Within r2SCAN+rVV10, Hg2ZnTe3 in Cc, No. 9 is found to have an average QTAIM atomic volume of Hg of 29.4 Å3, an average QTAIM atomic volume of Zn of 17.2 Å3 and an average QTAIM atomic volume of Te of 39.2 Å3. Within r2SCAN meta-GGA, Lu(TeO3)Br in Pnma, No. 62 is found to have an average QTAIM atomic volume of Lu of 12.4 Å3, an average QTAIM atomic volume of Te of 20.3 Å3, an average QTAIM atomic volume of Br of 37.0 Å3 and an average QTAIM atomic volume of O of 15.9 Å3. Within r2SCAN meta-GGA, FrBH4 in F-43m, No. 216 is found to have an average QTAIM atomic volume of Fr of 44.1 Å3, an average QTAIM atomic volume of B of 4.1 Å3 and an average QTAIM atomic volume of H of 12.5 Å3. Within r2SCAN meta-GGA, RbSnF3 in P21/c, No. 14 is found to have an average QTAIM atomic volume of Rb of 25.4 Å3, an average QTAIM atomic volume of Sn of 28.1 Å3 and an average QTAIM atomic volume of F of 16.3 Å3. Within r2SCAN+U, Sr2FeHfO6 in Fm-3m, No. 225 is found to have an average QTAIM atomic volume of Sr of 16.1 Å3, an average QTAIM atomic volume of Fe of 6.7 Å3, an average QTAIM atomic volume of Hf of 9.5 Å3 and an average QTAIM atomic volume of O of 13.0 Å3. UPtGa5 in P4/mmm was studied in r2SCAN meta-GGA, where its average QTAIM atomic volume of U equals 20.5 Å3, its average QTAIM atomic volume of Pt equals 22.9 Å3 and its average QTAIM atomic volume of Ga equals 17.1 Å3. Within r2SCAN meta-GGA, La2CuN2 in I4/mmm is found to have an average QTAIM atomic volume of La of 20.4 Å3, an average QTAIM atomic volume of Cu of 17.6 Å3 and an average QTAIM atomic volume of N of 14.2 Å3. Within r2SCAN meta-GGA, VW3Cr2B4 in Amm2, No. 38 is found to have an average QTAIM atomic volume of V of 8.7 Å3, an average QTAIM atomic volume of W of 13.0 Å3, an average QTAIM atomic volume of Cr of 9.7 Å3 and an average QTAIM atomic volume of B of 8.9 Å3.